Compound & Space group & Functional & Result \\
\hline
Sr$_2$MgAu$_4$Al$_3$ & #115 & r2SCAN & Au 5d electron count per atom (filled states) 9.7; DOS-weighted average of E − E$_F$ over occupied Au 5d states -5.23 eV; Al 3p electron count per atom (filled states) 2.7; DOS-weighted average of E − E$_F$ over occupied Al 3p states -2.82 eV \\
Sr$_5$N$_2$S$_2$ & #12 & r2SCAN+rVV10 and r2SCAN & mean longitudinal optical phonon energy 40 meV \\
LaYAgZn & #99 & r2SCAN & PDOS(E$_F$) of lanthanum 5d orbitals per eV per atom of La 1.05; PDOS(E$_F$) of lanthanum 4f orbitals per eV per atom of La 0.11; PDOS(E$_F$) of yttrium 4d orbitals per eV per atom of Y 0.89; PDOS(E$_F$) of silver 4d orbitals per eV per atom of Ag 0.057; PDOS(E$_F$) of zinc 3d orbitals per eV per atom of Zn 0.014 \\
AlS & #166 & r2SCAN+rVV10 & mean Bader atomic volume of aluminum 8.2 Å³; mean Bader atomic volume of sulfur 32.3 Å³ \\